| Crystal | Symmetry | Theory | Result | experiment |
|---|---|---|---|---|
| Rb2GaF5 | P4/mmm, no. 123 | r²SCAN shifted to the HSE06 gap | long-wavelength refractive index 1.40; ε_inf 1.95; refractive index at a wavelength of 589 nm 1.40; birefringence in the long-wavelength limit 0.002; Δn at 589 nm 0.002; V-number 100 | - |
| Cs2RbAlAs2 | Ibam, no. 72 | r²SCAN+rVV10 shifted to the HSE06 gap | long-wavelength refractive index 2.54; ε_inf 6.47; refractive index at a wavelength of 589 nm 3.01; birefringence in the long-wavelength limit 0.131; Δn at 589 nm 0.305; direct absorption onset at α = 1 μm⁻¹ 1.73 eV | - |
| LiBeF3 (lithium trifluoroberyllate) | C2/c, no. 15 | r²SCAN shifted to the HSE06 gap | long-wavelength refractive index 1.37; ε_inf 1.87; refractive index at a wavelength of 589 nm 1.37; birefringence in the long-wavelength limit 0.004; Δn at 589 nm 0.004; V-number 150 | LiBeF3 (phase not stated): refractive index = 1.35 |
| Rb2LiCmBr6 | Fm-3m, no. 225 | r²SCAN+rVV10 shifted to the HSE06 gap | long-wavelength refractive index 1.74; ε_inf 3.04; refractive index at a wavelength of 589 nm 1.77; V-number 38; direct absorption onset at α = 1 μm⁻¹ 5.47 eV; calculated offset of the absorption onset above the band gap 0.15 eV | - |
| Sr2Zn2AsP2 | C2/m, no. 12 | r²SCAN shifted to the HSE06 gap | long-wavelength refractive index 3.13; ε_inf 9.80; refractive index at a wavelength of 589 nm 3.56; birefringence in the long-wavelength limit 0.198; Δn at 589 nm 0.411; direct absorption onset at α = 1 μm⁻¹ 1.00 eV | - |
| FrEuO2 | P6_3/mmc, no. 194 | r²SCAN shifted to the HSE06 gap | long-wavelength refractive index 1.95; ε_inf 3.82; refractive index at a wavelength of 589 nm 2.00; birefringence in the long-wavelength limit 0.107; Δn at 589 nm 0.128; V-number 23 | - |
| Ba2PtSnO6 | R-3m, no. 166 | r²SCAN shifted to the HSE06 gap | long-wavelength refractive index 2.17; ε_inf 4.73; refractive index at a wavelength of 589 nm 2.26; birefringence in the long-wavelength limit 0.123; Δn at 589 nm 0.152; V-number 16 | - |
| YMgTiS4 | Imma, no. 74 | r²SCAN shifted to the HSE06 gap | long-wavelength refractive index 2.37; ε_inf 5.63; refractive index at a wavelength of 589 nm 2.95; birefringence in the long-wavelength limit 0.132; Δn at 589 nm 0.664; direct absorption onset at α = 1 μm⁻¹ 2.13 eV | - |
| SrMg3(CO3)4 | R32, no. 155 | r²SCAN shifted to the HSE06 gap | long-wavelength refractive index 1.63; ε_inf 2.64; refractive index at a wavelength of 589 nm 1.64; birefringence in the long-wavelength limit 0.165; Δn at 589 nm 0.173; V-number 72 | - |
| C11H10O2 | P21 | r²SCAN+rVV10 shifted to the HSE06 gap | long-wavelength refractive index 1.85; ε_inf 3.44; refractive index at a wavelength of 589 nm 1.94; birefringence in the long-wavelength limit 0.137; Δn at 589 nm 0.159; V-number 13 | - |
| TlMnCr2O8 | C2/m | r²SCAN+U shifted to the HSE06 gap | long-wavelength refractive index 2.14; ε_inf 4.57; refractive index at a wavelength of 589 nm 2.25; birefringence in the long-wavelength limit 0.110; Δn at 589 nm 0.143; V-number 13 | - |
| Ca5Si2As6 | Pbam, no. 55 | r²SCAN shifted to the HSE06 gap | long-wavelength refractive index 3.25; ε_inf 10.5; refractive index at a wavelength of 589 nm 3.69; birefringence in the long-wavelength limit 0.270; Δn at 589 nm 0.122; direct absorption onset at α = 1 μm⁻¹ 0.79 eV | - |
| Li2BaGeTeSe3 | Cm | r²SCAN+rVV10 shifted to the HSE06 gap | long-wavelength refractive index 2.40; ε_inf 5.75; refractive index at a wavelength of 589 nm 2.57; birefringence in the long-wavelength limit 0.067; Δn at 589 nm 0.097; direct absorption onset at α = 1 μm⁻¹ 2.88 eV | - |
| C4H8N4O2 | P-1, no. 2 | r²SCAN+rVV10 shifted to the HSE06 gap | long-wavelength refractive index 1.73; ε_inf 3.00; refractive index at a wavelength of 589 nm 1.77; birefringence in the long-wavelength limit 0.431; Δn at 589 nm 0.483; V-number 25 | - |
| ZnScInF6 | P312 | r²SCAN shifted to the HSE06 gap | long-wavelength refractive index 1.61; ε_inf 2.59; refractive index at a wavelength of 589 nm 1.64; birefringence in the long-wavelength limit 0.012; Δn at 589 nm 0.014; V-number 27 | - |
| CaTi2O5 | Pbam, no. 55 | r²SCAN shifted to the HSE06 gap | long-wavelength refractive index 2.12; ε_inf 4.51; refractive index at a wavelength of 589 nm 2.19; birefringence in the long-wavelength limit 0.163; Δn at 589 nm 0.188; V-number 25 | - |
| Rb2CaSn2S4 | C2/m, no. 12 | r²SCAN+rVV10 shifted to the HSE06 gap | long-wavelength refractive index 2.56; ε_inf 6.53; refractive index at a wavelength of 589 nm 2.90; birefringence in the long-wavelength limit 0.529; Δn at 589 nm 1.408; direct absorption onset at α = 1 μm⁻¹ 1.53 eV | - |
| Cs3ZnF5 | I4/mcm, no. 140 | r²SCAN shifted to the HSE06 gap | long-wavelength refractive index 1.51; ε_inf 2.27; refractive index at a wavelength of 589 nm 1.52; birefringence in the long-wavelength limit 0.002; Δn at 589 nm 0.002; V-number 79 | - |
| Cs2TlP | Imm2, no. 44 | r²SCAN+rVV10 shifted to the HSE06 gap | long-wavelength refractive index 2.80; ε_inf 7.84; refractive index at a wavelength of 589 nm 2.66; birefringence in the long-wavelength limit 0.781; Δn at 589 nm 1.256; direct absorption onset at α = 1 μm⁻¹ 1.08 eV | - |
| C6H4CsNO3 | P21/c | r²SCAN+rVV10 shifted to the HSE06 gap | long-wavelength refractive index 1.74; ε_inf 3.04; refractive index at a wavelength of 589 nm 1.80; birefringence in the long-wavelength limit 0.277; Δn at 589 nm 0.340; V-number 18 | - |
| Na2PbF6 (sodium hexafluoroplumbate(IV)) | P-31m, no. 162 | r²SCAN shifted to the HSE06 gap | long-wavelength refractive index 1.47; ε_inf 2.16; refractive index at a wavelength of 589 nm 1.48; birefringence in the long-wavelength limit 0.008; Δn at 589 nm 0.008; V-number 48 | - |
| Rb2NiSb2 | Cmcm, no. 63 | r²SCAN+rVV10 shifted to the HSE06 gap | long-wavelength refractive index 2.86; ε_inf 8.19; refractive index at a wavelength of 589 nm 3.43; birefringence in the long-wavelength limit 0.455; Δn at 589 nm 0.917; direct absorption onset at α = 1 μm⁻¹ 1.73 eV | - |
| Cs6AuH2Br3 | C2/m, no. 12 | r²SCAN+rVV10 shifted to the HSE06 gap | long-wavelength refractive index 1.72; ε_inf 2.96; refractive index at a wavelength of 589 nm 1.77; birefringence in the long-wavelength limit 0.002; Δn at 589 nm 0.002; V-number 20 | - |
| La2USe5 | Pnma, no. 62 | r²SCAN+rVV10 shifted to the HSE06 gap | long-wavelength refractive index 2.84; ε_inf 8.09; refractive index at a wavelength of 589 nm 3.13; birefringence in the long-wavelength limit 0.152; Δn at 589 nm 0.289; direct absorption onset at α = 1 μm⁻¹ 1.54 eV | - |